Calculated properties

compound; space group; system; functional; remark; result
AlCdSbTe; R3m; promethium incorporated on the cadmium sublattice; DFT-HSE06; "further charges may be stable; 4f levels left out"; "E(1+/1-) - E_VBM 1.73 eV; E_CBM - E(1+/1-) 0.04 eV"
Ag2BeSiS4; I-4; S vacancy; DD-RSH-CAM; further charges may be stable; "E(2+/0) - E_VBM 1.16 eV; E_CBM - E(2+/0) 2.76 eV; E(0/1-) - E_VBM 3.32 eV; E_CBM - E(0/1-) 0.61 eV; E(1-/2-) - E_VBM 3.46 eV; E_CBM - E(1-/2-) 0.47 eV"
LiAg2PS4; I-42m; Cl on S's site; DFT-HSE06; further charges may be stable; "E(1+/1-) - E_VBM 1.18 eV; E_CBM - E(1+/1-) 1.58 eV"
B₄CaS₇; Pmn2₁; beryllium incorporated on the boron sublattice, Wyckoff site 4b, x = 0.25, y = 0.17, z = 0.39; r2SCAN with HSE06 band edges; further charges may be stable; "E(0/1-) - E_VBM 0.64 eV; E_CBM - E(0/1-) 3.14 eV"
a-AlNO (atomic ratio Al:N:O = 42.9:14.3:42.9); -; silicon incorporated on the aluminum site, site-averaged; DFT-r2SCAN; "the same calculation in HSE06 failed its lab check in oxides; a learned potential made the glass"; "E(1+/0) - E_VBM 3.72 eV; E(0/1-) - E_VBM 2.97 eV; E(1+/1-) - E_VBM 3.34 eV"
Al₂Se₃; Cc; fluorine incorporated on the selenium sublattice, site at 0.2 0.09 0.63, multiplicity 4, Wyckoff letter a; DFT-HSE06; -; "E(1+/1-) - E_VBM 1.88 eV; E_CBM - E(1+/1-) 1.01 eV"
AlCuSSe; I2₁2₁2₁; magnesium incorporated on the copper sublattice; DFT-HSE06; -; "E(1+/1-) - E_VBM 2.43 eV; E_CBM - E(1+/1-) 0.20 eV"
HoLi₃Sb₂; P3̄m1; holmium vacancy defect; r2SCAN with HSE06 band edges; "further charges may be stable; 4f levels left out"; "E(0/1-) - E_VBM 0.01 eV; E_CBM - E(0/1-) 0.13 eV; E(1-/2-) - E_VBM 0.02 eV; E_CBM - E(1-/2-) 0.12 eV; E(2-/3-) - E_VBM 0.04 eV; E_CBM - E(2-/3-) 0.09 eV"